Simulation summary

Q: What does DFT (r2SCAN) give for monoclinic RbNpV2O8 (C2/m, no. 12)?
A: The volume of the conventional unit cell (Z = 2) is 447.4 Å³.

Q: What does PET-OMat-S+D3(BJ) (machine-learned potential) give for monoclinic Zn5S3Se2 (C2, no. 5)?
A: The volume of the conventional unit cell (20 atoms) is 413.5 Å³ and the volume per atom is 20.68 Å³.

Q: What does DFT-PBE give for GaAlS3 (Cm)?
A: The volume of the conventional unit cell is 390.7 Å³ and the number of formula units Z is 4.

Task: estimate the r2SCAN+rVV10 result for 1T-SnSe2 (P-3m1).
Answer: volume of the conventional unit cell (Z = 1) 78.99 Å³ and volume per atom 26.33 Å³